Calculated properties

Compound	Space group	Method	Remark	Result	expt.
cubic antiperovskite Sr3SnO	-	r²SCAN+rVV10	-	energy above the ground-state hull 0.0 meV atom⁻¹; atomisation energy per atom 4.17 eV per atom; N(EF) 0.003 per eV per atom; band-structure Sommerfeld coefficient γ_band 0.040 mJ/(mol K²); theoretical density 4.91 g/cm^3; ΔHf (incl. SOC) -1.745 eV per atom	density = 4.78 g/cm³ (perovskite type)
PtSn5	I4/mcm, No. 140	r2SCAN	-	energy above the ground-state hull 174 meV atom⁻¹; atomisation energy per atom 3.71 eV per atom; N(EF) 0.51 per eV per atom; band-structure Sommerfeld coefficient γ_band 7.26 mJ/(mol K²); theoretical density 8.53 g/cm^3; ΔHf (incl. SOC) -0.030 eV per atom	-
Y10Os2Br15	P-1, No. 2	r²SCAN+rVV10	-	energy above the ground-state hull 5 meV atom⁻¹; atomisation energy per atom 4.77 eV per atom; N(EF) 0.11 per eV per atom; band-structure Sommerfeld coefficient γ_band 7.0 mJ/(mol K²); theoretical density 5.03 g/cm^3; ΔHf (incl. SOC) -1.699 eV per atom	-
Hf3Zr3MnSb2	P-62m, No. 189	r2SCAN	-	energy above the ground-state hull 84 meV atom⁻¹; atomisation energy per atom 5.39 eV per atom; N(EF) 0.50 per eV per atom; band-structure Sommerfeld coefficient γ_band 10.53 mJ/(mol K²); theoretical density 9.59 g/cm^3; ΔHf (incl. SOC) -0.446 eV per atom	-
Y2FeRu5B2	P4/mbm, No. 127	r2SCAN	-	energy above the ground-state hull 33 meV atom⁻¹; atomisation energy per atom 6.05 eV per atom; N(EF) 0.72 per eV per atom; band-structure Sommerfeld coefficient γ_band 16.9 mJ/(mol K²); theoretical density 9.11 g/cm^3	-
La3CoNi	C2/m	r2SCAN	-	energy above the ground-state hull 71 meV atom⁻¹; atomisation energy per atom 4.32 eV per atom; N(EF) 0.84 per eV per atom; band-structure Sommerfeld coefficient γ_band 9.90 mJ/(mol K²); theoretical density 6.93 g/cm^3	-
Ba4Pa3VO12	Im-3m, No. 229	r2SCAN	-	energy above the ground-state hull 77 meV atom⁻¹; atomisation energy per atom 6.69 eV per atom; N(EF) 0.65 per eV per atom; band-structure Sommerfeld coefficient γ_band 30.6 mJ/(mol K²); theoretical density 7.39 g/cm^3; ΔHf (incl. SOC) -3.400 eV per atom	-
Sc4FeSb	C2/c	r2SCAN	-	energy above the ground-state hull 80 meV atom⁻¹; atomisation energy per atom 4.30 eV per atom; N(EF) 0.56 per eV per atom; band-structure Sommerfeld coefficient γ_band 7.86 mJ/(mol K²); theoretical density 4.50 g/cm^3; ΔHf (incl. SOC) -0.411 eV per atom	-
Sc4AgIn	C2/m, No. 12	r2SCAN	-	energy above the ground-state hull 67 meV atom⁻¹; atomisation energy per atom 3.84 eV per atom; N(EF) 0.48 per eV per atom; band-structure Sommerfeld coefficient γ_band 6.78 mJ/(mol K²); theoretical density 4.97 g/cm^3	-
Rb2Cl13	P-1, No. 2	r²SCAN+rVV10	-	energy above the ground-state hull 90 meV atom⁻¹; atomisation energy per atom 1.95 eV per atom; N(EF) 0.07 per eV per atom; band-structure Sommerfeld coefficient γ_band 2.6 mJ/(mol K²); theoretical density 2.31 g/cm^3	-
DyPd2Sn	Fm-3m	r2SCAN	4f levels left out	energy above the ground-state hull 15 meV atom⁻¹; N(EF) 0.46 per eV per atom; band-structure Sommerfeld coefficient γ_band 4.36 mJ/(mol K²); theoretical density 10.74 g/cm^3; ΔHf (incl. SOC) -0.904 eV per atom	-
Y2Ir3Sn5	Cmc2_1, No. 36	r2SCAN	-	energy above the ground-state hull 0.0 meV atom⁻¹; atomisation energy per atom 5.27 eV per atom; N(EF) 0.40 per eV per atom; band-structure Sommerfeld coefficient γ_band 9.5 mJ/(mol K²); theoretical density 10.6 g/cm^3; ΔHf (incl. SOC) -0.669 eV per atom	-
BaZn3Al4	P4/mmm	r2SCAN	-	energy above the ground-state hull 38 meV atom⁻¹; atomisation energy per atom 2.79 eV per atom; N(EF) 0.29 per eV per atom; band-structure Sommerfeld coefficient γ_band 5.52 mJ/(mol K²); theoretical density 4.54 g/cm^3	-
SrAgZnSi2	I-4m2, No. 119	r2SCAN	-	energy above the ground-state hull 0.0 meV atom⁻¹; atomisation energy per atom 3.44 eV per atom; N(EF) 0.22 per eV per atom; band-structure Sommerfeld coefficient γ_band 2.55 mJ/(mol K²); theoretical density 5.38 g/cm^3	-
Y3IrB7	Cmcm, No. 63	r2SCAN	-	energy above the ground-state hull 53 meV atom⁻¹; atomisation energy per atom 6.38 eV per atom; N(EF) 0.21 per eV per atom; band-structure Sommerfeld coefficient γ_band 5.5 mJ/(mol K²); theoretical density 6.88 g/cm^3; ΔHf (incl. SOC) -0.666 eV per atom	-
YZn	Pnma, No. 62	r2SCAN	-	energy above the ground-state hull 26 meV atom⁻¹; atomisation energy per atom 3.16 eV per atom; N(EF) 0.64 per eV per atom; band-structure Sommerfeld coefficient γ_band 3.00 mJ/(mol K²); theoretical density 5.48 g/cm^3	-
CaPd2GeSi	I4mm, No. 107	r2SCAN	-	energy above the ground-state hull 0.0 meV atom⁻¹; atomisation energy per atom 4.54 eV per atom; N(EF) 0.50 per eV per atom; band-structure Sommerfeld coefficient γ_band 5.85 mJ/(mol K²); theoretical density 6.52 g/cm^3	-
Sr2CuZrSe5	Cmc21	r²SCAN+rVV10	-	energy above the ground-state hull 34 meV atom⁻¹; atomisation energy per atom 4.65 eV per atom; N(EF) 0.38 per eV per atom; band-structure Sommerfeld coefficient γ_band 8.01 mJ/(mol K²); theoretical density 5.41 g/cm^3	-
NH4AuBr3	Pmc2_1, No. 26	r²SCAN+rVV10	-	energy above the ground-state hull 0.0 meV atom⁻¹; atomisation energy per atom 2.95 eV per atom; N(EF) 0.06 per eV per atom; band-structure Sommerfeld coefficient γ_band 1.26 mJ/(mol K²); theoretical density 4.77 g/cm^3; ΔHf (incl. SOC) -0.462 eV per atom	-
ZrTiSn	P-62m, No. 189	r2SCAN	-	energy above the ground-state hull 31 meV atom⁻¹; atomisation energy per atom 5.05 eV per atom; N(EF) 0.63 per eV per atom; band-structure Sommerfeld coefficient γ_band 4.44 mJ/(mol K²); theoretical density 6.83 g/cm^3; ΔHf (incl. SOC) -0.502 eV per atom	-
B2 CaPd	-	r2SCAN	-	energy above the ground-state hull 11 meV atom⁻¹; atomisation energy per atom 3.75 eV per atom; N(EF) 0.33 per eV per atom; band-structure Sommerfeld coefficient γ_band 1.54 mJ/(mol K²); theoretical density 5.65 g/cm^3	-
Dy3InN	Pm-3m, No. 221	r2SCAN	-	energy above the ground-state hull 0.0 meV atom⁻¹; N(EF) 0.36 per eV per atom; band-structure Sommerfeld coefficient γ_band 4.25 mJ/(mol K²); theoretical density 9.30 g/cm^3	-
YRh6Ge4	P-6m2, No. 187	r2SCAN	-	energy above the ground-state hull 0.0 meV atom⁻¹; atomisation energy per atom 5.53 eV per atom; N(EF) 0.35 per eV per atom; band-structure Sommerfeld coefficient γ_band 9.1 mJ/(mol K²); theoretical density 9.80 g/cm^3	-
Zr2Mn4P3	P-62m	r2SCAN	-	energy above the ground-state hull 26 meV atom⁻¹; atomisation energy per atom 4.73 eV per atom; N(EF) 0.44 per eV per atom; band-structure Sommerfeld coefficient γ_band 9.27 mJ/(mol K²); theoretical density 6.56 g/cm^3	-
Zr2VGa2	P4/mbm, No. 127	r2SCAN	-	energy above the ground-state hull 0.0 meV atom⁻¹; atomisation energy per atom 4.93 eV per atom; N(EF) 0.27 per eV per atom; band-structure Sommerfeld coefficient γ_band 3.20 mJ/(mol K²); theoretical density 6.70 g/cm^3	-
Y3ScMg	C2/m, No. 12	r2SCAN	-	energy above the ground-state hull 60 meV atom⁻¹; atomisation energy per atom 3.60 eV per atom; N(EF) 0.72 per eV per atom; band-structure Sommerfeld coefficient γ_band 8.45 mJ/(mol K²); theoretical density 3.74 g/cm^3	-
La2GdV2N6	I4/mmm, No. 139	r2SCAN	-	energy above the ground-state hull 0.0 meV atom⁻¹; atomisation energy per atom 6.08 eV per atom; N(EF) 0.28 per eV per atom; band-structure Sommerfeld coefficient γ_band 7.3 mJ/(mol K²); theoretical density 7.05 g/cm^3	-
CoIr	Pmmn, No. 59	r2SCAN	-	energy above the ground-state hull 29 meV atom⁻¹; atomisation energy per atom 5.90 eV per atom; N(EF) 0.79 per eV per atom; band-structure Sommerfeld coefficient γ_band 3.72 mJ/(mol K²); theoretical density 16.28 g/cm^3; ΔHf (incl. SOC) 0.022 eV per atom	-
Mg4Rh2Ag	R-3m, No. 166	r2SCAN	-	energy above the ground-state hull 86 meV atom⁻¹; atomisation energy per atom 3.26 eV per atom; N(EF) 0.33 per eV per atom; band-structure Sommerfeld coefficient γ_band 5.46 mJ/(mol K²); theoretical density 5.60 g/cm^3	-
Mg3Al2	Cmmm, No. 65	r2SCAN	-	energy above the ground-state hull 59 meV atom⁻¹; atomisation energy per atom 2.42 eV per atom; N(EF) 0.40 per eV per atom; band-structure Sommerfeld coefficient γ_band 4.75 mJ/(mol K²); theoretical density 2.10 g/cm^3	-
CaPtGa2	Cmcm	r2SCAN	-	energy above the ground-state hull 0.0 meV atom⁻¹; atomisation energy per atom 4.21 eV per atom; N(EF) 0.42 per eV per atom; band-structure Sommerfeld coefficient γ_band 3.96 mJ/(mol K²); theoretical density 8.17 g/cm^3; ΔHf (incl. SOC) -0.844 eV per atom	-
Ba3LaBi2O9	P-3m1	r2SCAN	-	energy above the ground-state hull 49 meV atom⁻¹; atomisation energy per atom 5.03 eV per atom; N(EF) 0.13 per eV per atom; band-structure Sommerfeld coefficient γ_band 4.8 mJ/(mol K²); theoretical density 7.18 g/cm^3; ΔHf (incl. SOC) -2.288 eV per atom	-